Computed values

r2SCAN run on Rh3SnH [Pm-3m] finished: computed SOC-corrected band gap = 0.00 eV
r2SCAN+rVV10 run on C10H10Cl2N2O2 [P21] finished: me* = 9.60 mₑ
r2SCAN+rVV10 run on Ba2CuO2I [P2_1/m] finished: distance between the nearest copper and oxygen atoms = 1.77 Å, distance between the nearest barium and oxygen atoms = 2.51 Å, distance between the nearest barium and iodine atoms = 3.64 Å
r2SCAN run on LiGaF4 [Cmmm] finished: absolute value of eQV_zz/h at the gallium nucleus = 34.8 MHz, highest NQR transition frequency for Ga = 18.5 MHz